Calculated properties

BaRhGa [No. 129]; r2SCAN+rVV10; energy above hull 0.0 meV/atom; cohesive energy 4.33 eV/atom; states at Fermi level 0.18 per eV per atom; unenhanced Sommerfeld coefficient 1.26 mJ/(mol K²); density 6.52 g/cm³
NiCo3Se4 [No. 215]; r2SCAN meta-GGA; energy above hull 73 meV/atom; cohesive energy 3.86 eV/atom; states at Fermi level 0.33 per eV per atom; unenhanced Sommerfeld coefficient 6.16 mJ/(mol K²); density 5.77 g/cm³